Calculated properties

| Compound | Symmetry | Theory | Result |
|---|---|---|---|
| intermetallic HfRh2Al5 | No. 139 | DFT (r2SCAN) | interband ε2 (3 eV) 15; interband ε2 (5 eV) 11 |
| AgMnPuO6 (silver manganese plutonium oxide) | No. 163 | DFT (r2SCAN) | energy above hull 96 meV/atom; cohesive energy 4.74 eV/atom; density 7.28 g/cm³; formation energy with spin-orbit coupling -1.876 eV/atom |
| Ge2TeSe | No. 166 | DFT (r2SCAN) | mean electron mass 0.14 electron masses |
| SrSn(PO4)2 | No. 12 | DFT (r2SCAN) | elastic constant (C46) -15.2 GPa |